Task: estimate the HSE06 result for CrGeO₄ (space group I4₁md).
Answer: unit cell volume 222.5 Å³, number of formula units Z 4 and volume per atom 9.270 Å³

Task: estimate the PBEsol result for Al₄N₂PSb (space group Cm).
Answer: volume of the conventional unit cell 247.0 Å³ and number of formula units Z 2

Task: estimate the r2SCAN result for Nb₂VSn (space group P4₂/mmc).
Answer: unit cell volume 142.8 Å³ and number of atoms in the cell 8

Task: estimate the PBEsol result for In3GaAlAs5 (space group Imm2).
Answer: unit cell volume 517.7 Å³, number of formula units Z 2 and volume per atom 25.88 Å³

Q: What does PBEsol give for SnSi₃CGe₃ (space group Cm)?
A: The volume of the conventional unit cell (Z = 2) is 315.0 Å³.

Q: What does HSE06 give for Sr4Ir4AlCdSi2 (space group I4mm)?
A: The volume of the unit cell (Z = 2) is 581.3 Å³.

Q: What does PBEsol give for Hf₃TiC₄ (space group Pmmm)?
A: The cell volume V is 93.50 Å³ and the number of atoms in the cell is 8.

Task: estimate the HSE06 result for TeO2 (space group Fdd2).
Answer: unit-cell volume 393.1 Å³ and number of atoms in the cell 24

Task: estimate the r2SCAN+rVV10 result for La₆O₅I₆ (space group Pmm2).
Answer: volume of the conventional unit cell (Z = 1) 468.7 Å³

Task: estimate the r2SCAN result for Hf₆MnBi₂ (space group P6̄2m).
Answer: volume of the unit cell 195.9 Å³ and number of formula units Z 1

Task: estimate the r2SCAN result for LiPr₂S₃H (space group Immm).
Answer: unit-cell volume 262.1 Å³ and number of formula units Z 2

Task: estimate the SG4 result for TiMoRuPt (space group Ama2).
Answer: conventional cell volume (16 atoms) 236.5 Å³

Q: What does optB86b-vdW give for AgAlSeS (space group I2₁2₁2₁)?
A: The volume of the unit cell (16 atoms) is 364.6 Å³.

Q: What does PBE give for Nb₄C₃N (space group Pm3̄m)?
A: The cell volume V (Z = 1) is 89.08 Å³.

Task: estimate the PBEsol result for CdHfF₆ (space group R3̄).
Answer: volume of the unit cell (hexagonal axes, 24 atoms) 446.4 Å³ and volume per atom 18.60 Å³

Q: What does r2SCAN+U give for SrLaVO₄ (space group Cc)?
A: The cell volume V (28 atoms) is 380.2 Å³ and the volume per atom is 13.58 Å³.

Q: What does PET-OMAD-S (machine-learned potential) give for SrMoS₄ (space group I4₁/a)?
A: The cell volume (Z = 4) is 595.7 Å³ and the volume per atom is 24.82 Å³.

Task: estimate the r2SCAN+rVV10 result for β-FeSe (space group P4/nmm).
Answer: unit-cell volume (Z = 2) 84.04 Å³

Task: estimate the r2SCAN result for CaBe2AsP (space group Pnma).
Answer: unit cell volume (Z = 4) 326.8 Å³ and volume per atom 16.34 Å³

Task: estimate the MACE-MPA-0 (machine-learned potential) result for Ta₃Nb₃AsP₅ (space group Cm).
Answer: unit cell volume 380.0 Å³, number of formula units Z 2 and volume per atom 15.83 Å³

Q: What does MACE-MPA-0 (machine-learned potential) give for CoAuSn₂ (space group P3̄m1)?
A: The conventional cell volume is 79.33 Å³, the number of atoms in the cell is 4 and the volume per atom is 19.83 Å³.

Q: What does HSE06 give for YbPd₂Pt (space group P4/mmm)?
A: The volume of the unit cell is 69.14 Å³ and the number of atoms in the cell is 4.

Q: What does LDA give for LiBaInBi₂ (space group I4̄m2)?
A: The volume of the unit cell (10 atoms) is 302.2 Å³ and the volume per atom is 30.22 Å³.

Q: What does r2SCAN give for Li₂UO₄ (space group Pbam)?
A: The cell volume (14 atoms) is 163.2 Å³ and the volume per atom is 11.66 Å³.